Simulation summary

Q: What does HSE06 give for LuAlO3 (LuAP) (space group P21/m, no. 11)?
A: The wavenumber of the lowest-lying optical phonon at the Brillouin zone centre (negative if imaginary) is 81.21 cm^-1.

Q: What does MACE-MPA-0 (machine-learned potential) give for Hf4NbCN4 (space group R3m, no. 160)?
A: The wavenumber of the lowest-lying optical phonon at the Brillouin zone centre (negative if imaginary) is 70.97 cm^-1.

Task: estimate the SevenNet-0 (machine-learned potential) result for NbAsP (space group C2/m, no. 12) (under +3.6% shear between [001] and [010]).
Answer: wavenumber of the lowest-lying optical phonon at the Brillouin zone centre (negative if imaginary) 87.89 cm^-1

Task: estimate the HSE12s result for MgHfPtZn (space group F-43m, no. 216) (biaxially strained by +1.5% in the (001) plane).
Answer: wavenumber of the lowest-lying optical phonon at the Brillouin zone centre (negative if imaginary) 88.15 cm^-1

Task: estimate the PBEsol result for MoCu6Zn (space group P4/mmm).
Answer: wavenumber of the lowest-lying optical phonon at the Brillouin zone centre (negative if imaginary) 126.6 cm^-1

Task: estimate the r²SCAN+D3(BJ) result for MoBr6 (space group P-31m) (at 1.5 GPa).
Answer: wavenumber of the lowest-lying optical phonon at the Brillouin zone centre (negative if imaginary) 59.29 cm^-1

Task: estimate the SevenNet-0 (machine-learned potential) result for IrPdO4 (space group Cmmm).
Answer: wavenumber of the lowest-lying optical phonon at the Brillouin zone centre (negative if imaginary) 83.55 cm^-1

Task: estimate the PBEsol result for In4GaP5 (space group I-4) (-3% uniaxial strain along [100]).
Answer: wavenumber of the lowest-lying optical phonon at the Brillouin zone centre (negative if imaginary) 75.62 cm^-1

Q: What does HSE12 give for NbRhCu4 (space group F-43m, no. 216)?
A: The wavenumber of the lowest-lying optical phonon at the Brillouin zone centre (negative if imaginary) is 86.91 cm^-1.

Task: estimate the PBEsol result for CaTiTeO6 (space group P312, no. 149).
Answer: wavenumber of the lowest-lying optical phonon at the Brillouin zone centre (negative if imaginary) 104.5 cm^-1, average high-frequency dielectric constant 4.291, directionally averaged long-wavelength refractive index 2.071 and optical birefringence (extraordinary minus ordinary) -0.373

Q: What does HSE06 give for SrAlO3 (space group Pm-3m, no. 221) (under +3% shear between [110] and [001])?
A: The wavenumber of the lowest-lying optical phonon at the Brillouin zone centre (negative if imaginary) is 190.1 cm^-1.

Task: estimate the PET-OMAD-S (machine-learned potential) result for Y6SbAs3Se2 (space group C2, no. 5).
Answer: wavenumber of the lowest-lying optical phonon at the Brillouin zone centre (negative if imaginary) 77.35 cm^-1

Task: estimate the PBEsol result for KRb2InF4 (space group Pm, no. 6).
Answer: wavenumber of the lowest-lying optical phonon at the Brillouin zone centre (negative if imaginary) -140.4 cm^-1, average high-frequency dielectric constant 2.749 and directionally averaged long-wavelength refractive index 1.658

Task: estimate the PET-OMAD-S (machine-learned potential) result for In3Ga2AlP6 (space group C222).
Answer: wavenumber of the lowest-lying optical phonon at the Brillouin zone centre (negative if imaginary) 67.90 cm^-1, lattice thermal conductivity (κxx + κyy + κzz)/3 at 300 K 30.51 W/(m·K) and direction-averaged lattice contribution to the thermal conductivity at 300 K with every element isotopically pure 30.90 W/(m·K)

Task: estimate the BEEF-vdW result for NbPt (space group P4/mmm, no. 123) (lattice fixed to that of NbRh).
Answer: wavenumber of the lowest-lying optical phonon at the Brillouin zone centre (negative if imaginary) 157.1 cm^-1

Task: estimate the r²SCAN result for In3GaTeS3 (space group Pm, no. 6) (under biaxial strain of +1.5% in the (001) plane, other dimensions fixed).
Answer: wavenumber of the lowest-lying optical phonon at the Brillouin zone centre (negative if imaginary) 42.99 cm^-1, average high-frequency dielectric constant 8.903 and directionally averaged long-wavelength refractive index 2.984

Q: What does r²SCAN give for ordered SrMg0.5Zn0.5 (space group P4/mmm, no. 123) (under +1.12% shear between [100] and [001])?
A: The wavenumber of the lowest-lying optical phonon at the Brillouin zone centre (negative if imaginary) is 78.10 cm^-1.

Task: estimate the PBEsol result for BeTe (beryllium telluride) (space group P42/mnm, no. 136).
Answer: wavenumber of the lowest-lying optical phonon at the Brillouin zone centre (negative if imaginary) 21.20 cm^-1, lattice thermal conductivity (κxx + κyy + κzz)/3 at 300 K 26.00 W/(m·K), κ_lat ⊥ c at 300 K 20.39 W/(m·K), lattice thermal conductivity κL along c at 300 K 37.22 W/(m·K) and direction-averaged lattice contribution to the thermal conductivity at 300 K with every element isotopically pure 31.06 W/(m·K)

Q: What does rVV10 give for HfMoSe2Te2 (space group P-6m2, no. 187)?
A: The wavenumber of the lowest-lying optical phonon at the Brillouin zone centre (negative if imaginary) is 18.09 cm^-1.

Q: What does r²SCAN give for stannite Cu2HgSnSe4 (uniaxially strained by +1.5% along [110], zero transverse strain)?
A: The wavenumber of the lowest-lying optical phonon at the Brillouin zone centre (negative if imaginary) is 36.25 cm^-1.

Q: What does PBEsol give for NaKS (space group F-43m, no. 216)?
A: The wavenumber of the lowest-lying optical phonon at the Brillouin zone centre (negative if imaginary) is 137.9 cm^-1, the average high-frequency dielectric constant is 3.405, the directionally averaged long-wavelength refractive index is 1.845 and the optical birefringence (extraordinary minus ordinary) is 0.000.

Q: What does r²SCAN give for Zr4CoAg (space group P4/mmm, no. 123)?
A: The wavenumber of the lowest-lying optical phonon at the Brillouin zone centre (negative if imaginary) is 75.67 cm^-1.

Q: What does HSE06 give for NbRuNiAl (space group I-4m2, no. 119) (at 2 GPa)?
A: The wavenumber of the lowest-lying optical phonon at the Brillouin zone centre (negative if imaginary) is 159.7 cm^-1.

Task: estimate the r²SCAN+D3(BJ) result for Mo3S3Se2Te (space group Cm) (-1.5% biaxial strain in the (001) plane).
Answer: wavenumber of the lowest-lying optical phonon at the Brillouin zone centre (negative if imaginary) 100.4 cm^-1

Q: What does r²SCAN give for MnNiIrPt (space group Pmmm, no. 47)?
A: The wavenumber of the lowest-lying optical phonon at the Brillouin zone centre (negative if imaginary) is 114.4 cm^-1.

Q: What does PET-OMat-S (machine-learned potential) give for Hg2Be2S3Te (space group P4mm, no. 99)?
A: The wavenumber of the lowest-lying optical phonon at the Brillouin zone centre (negative if imaginary) is -244.2 cm^-1.

Q: What does r²SCAN give for SrCa2LaNi (space group P4/mmm, no. 123) (biaxially strained by -0.75% in the (100) plane)?
A: The wavenumber of the lowest-lying optical phonon at the Brillouin zone centre (negative if imaginary) is 53.22 cm^-1.

Task: estimate the PBEsol result for LuScAu2O6 (space group P2/m, no. 10) (biaxially strained by +4.5% in the (100) plane).
Answer: wavenumber of the lowest-lying optical phonon at the Brillouin zone centre (negative if imaginary) -44.92 cm^-1

Task: estimate the HSE06 result for MgLi2SiSe4 (space group Pmn21, no. 31).
Answer: wavenumber of the lowest-lying optical phonon at the Brillouin zone centre (negative if imaginary) 52.39 cm^-1

Q: What does CHGNet 0.3.0 (machine-learned potential) give for NiB2SiO6 (space group R-3, no. 148)?
A: The wavenumber of the lowest-lying optical phonon at the Brillouin zone centre (negative if imaginary) is 180.8 cm^-1.

Task: estimate the r²SCAN result for CuGa2S4 (space group I-4, no. 82).
Answer: wavenumber of the lowest-lying optical phonon at the Brillouin zone centre (negative if imaginary) 107.2 cm^-1

Task: estimate the PBEsol result for KAgC2 (space group P4/mmm, no. 123).
Answer: wavenumber of the lowest-lying optical phonon at the Brillouin zone centre (negative if imaginary) 63.47 cm^-1